Simulation summary

Calculations on K₂BaSi₄ (No. 46) with PBE yield a unit cell volume (Z = 8) of 1729 Å³.

Calculations on Cd₃BeSeTe₃ (No. 25) with r2SCAN-L yield a unit cell volume of 243.1 Å³ and a number of atoms in the cell of 8.

With SCAN, we obtain for LaSnP2 (P4/mmm) a unit cell volume (4 atoms) of 101.9 Å³ and a volume per atom of 25.47 Å³.

With PBEsol, we obtain for InAu2Sb (Pmmn) a unit cell volume of 179.6 Å³ and a number of formula units Z of 2.

With r2SCAN, we obtain for KAlTiO4 (P63) a unit cell volume (Z = 6) of 680.0 Å³ and a volume per atom of 16.19 Å³.

Calculations on Zr₃PbO₈ (No. 121) with SevenNet-l3i5 (machine-learned potential) yield a unit cell volume (24 atoms) of 290.4 Å³ and a volume per atom of 12.10 Å³.

With rev-vdW-DF2, we obtain for GeAs₂S₂Te₂ (No. 160) a unit cell volume (hexagonal axes) of 499.7 Å³, a number of formula units Z of 3 and a volume per atom of 23.80 Å³.

With PBEsol, we obtain for HfFe₂Sn₃ (No. 65) a unit cell volume of 229.0 Å³, a number of formula units Z of 2 and a volume per atom of 19.09 Å³.

Calculations on TiPtGe (No. 189) with PBEsol yield a unit cell volume of 138.6 Å³ and a number of formula units Z of 3.

Calculations on LuAl₂ (No. 191) with r2SCAN+SOC yield a unit cell volume of 58.21 Å³ and a number of atoms in the cell of 3.

With r2SCAN, we obtain for Hg2Zn2SeTe3 (P-4m2) a unit cell volume of 242.0 Å³, a number of formula units Z of 1 and a volume per atom of 30.25 Å³.

With rev-vdW-DF2, we obtain for Y₂PCl₂ (No. 166) a unit cell volume (hexagonal axes) of 366.6 Å³ and a number of formula units Z of 3.